First-principles data

When orthorhombic BaCu2In5 (Immm, orthorhombic) is calculated with r2SCAN meta-GGA, the formation energy from the elements is -0.30 eV atom⁻¹. When cubic AlAsTe (P213, cubic) is calculated with r2SCAN meta-GGA, the formation energy from the elements is -0.36 eV atom⁻¹. We ran r2SCAN+U on orthorhombic CsCuGaF6 (Imma, orthorhombic) and found that its formation energy from the elements is -2.68 eV atom⁻¹. When rhombohedral Sn4As2Se (R3m, rhombohedral) is calculated with r2SCAN+rVV10, the formation energy from the elements is -0.15 eV atom⁻¹.